1. Al₂GaInN₄ (P4̄2m, No. 111): r2SCAN meta-GGA unit cell volume 94.59 Å³, number of formula units Z 1
2. Be₂CaP₂ (P3̄m1, No. 164): DFT-LDA unit cell volume 75.75 Å³, number of formula units Z 1
3. α-IrNa₂O₃: DFT (PBE) unit cell volume (24 atoms) 281.9 Å³
4. AlGaIn₃N₅ (Cm, No. 8): r2SCAN meta-GGA unit cell volume (20 atoms) 270.7 Å³
5. Ga₃Au₃Hf₂K (P6̄m2, No. 187): r2SCAN meta-GGA unit cell volume 191.0 Å³, number of formula units Z 1
6. alpha-PbMgNa₂: MACE-MPA-0 (machine-learned potential) unit cell volume (Z = 2) 232.4 Å³
7. MoSb (P6₃/mmc, No. 194): DFT-LDA unit cell volume 82.21 Å³, number of atoms in the cell 4
8. Mo₃W₂V₂ (C2/m, No. 12): r2SCAN meta-GGA unit cell volume 209.7 Å³, number of atoms in the cell 14, volume per atom 14.98 Å³
9. Ge3TiO8 (P2/m): r2SCAN meta-GGA unit cell volume 115.6 Å³, number of formula units Z 1, volume per atom 9.631 Å³
10. LaYGa2O6 (P4/mmm): DFT (PBE) unit cell volume (Z = 1) 116.5 Å³
11. double perovskite CuSr₂TeO₆: DFT (PBE) unit cell volume 261.4 Å³, number of atoms in the cell 20
12. RaBe2As2 (I4/mmm): r2SCANh unit cell volume (10 atoms) 206.3 Å³
13. ZnMg₃Si₄N₈ (P1, No. 1): DFT (PBE) unit cell volume 172.3 Å³, number of atoms in the cell 16
14. Cr₂Mn₂NiSe₆ (P3̄1c, No. 163): r2SCAN meta-GGA unit cell volume (Z = 2) 431.9 Å³
15. monoclinic SiP₂O₇: r2SCAN meta-GGA unit cell volume (40 atoms) 443.6 Å³
16. Cu₃K₈O₈ (P1̄, No. 2): r2SCAN meta-GGA unit cell volume 317.9 Å³, number of atoms in the cell 19
17. CrTeBr (R3m, No. 160): r2SCAN+rVV10 unit cell volume (hexagonal axes, Z = 3) 240.9 Å³
18. LaSrSe₃ (P2₁/c, No. 14): r2SCAN+rVV10 unit cell volume 553.2 Å³, number of atoms in the cell 20, volume per atom 27.66 Å³
19. AuMoTa₂ (Fm3̄m, No. 225): DFT-LDA unit cell volume 264.2 Å³, number of formula units Z 4
20. FeTlI₃ (Pnma, No. 62): r2SCAN+rVV10 unit cell volume 662.8 Å³, number of formula units Z 4
21. Al₅In₂P₇ (R3m, No. 160): GFN1-xTB (tight binding) unit cell volume (hexagonal axes) 959.9 Å³, number of atoms in the cell 42
22. Ni₅Sr₆O₁₅ (R32, No. 155): r2SCAN+U unit cell volume (hexagonal axes) 966.4 Å³, number of atoms in the cell 78
23. zinc-blende AlP (F4̄3m, No. 216): PET-OMat-S (machine-learned potential) unit cell volume 167.1 Å³, number of formula units Z 4
24. La₂Te₂S (Cmc2₁, No. 36): r2SCAN+rVV10 unit cell volume 663.6 Å³, number of atoms in the cell 20
25. Er3Co5Ni6B4 (P6/mmm): DFT (PBE) unit cell volume (18 atoms) 211.9 Å³
26. Hf3Zr (P-6m2): HSE06 hybrid DFT unit cell volume 91.73 Å³, number of atoms in the cell 4, volume per atom 22.93 Å³
27. In₉Se₈ (R3̄m, No. 166): r2SCAN+rVV10 unit cell volume (hexagonal axes, Z = 3) 1604 Å³
28. Sr2Ir (I4/mcm): r2SCAN+D3(BJ)-ATM unit cell volume 355.1 Å³, number of atoms in the cell 12
29. BeCd₃Se₄ (I4̄2m, No. 121): r2SCAN meta-GGA unit cell volume 405.6 Å³, number of formula units Z 2
30. MnAuSrAs₂ (I4̄m2, No. 119): DFT (PBEsol) unit cell volume 209.3 Å³, number of formula units Z 2, volume per atom 20.93 Å³
31. Zn₂MgSeTe₂ (Imm2, No. 44): DFT (PBEsol) unit cell volume 329.8 Å³, number of atoms in the cell 12
32. PS₂ (C2, No. 5): r2SCAN+D3(BJ) unit cell volume 552.6 Å³, number of atoms in the cell 24, volume per atom 23.03 Å³